Computed values

When CaHfO2S (space group P4/mmm, #123) is calculated with DFT-PBE, the cell volume is 85.69 Å³ and the number of atoms in the cell is 5.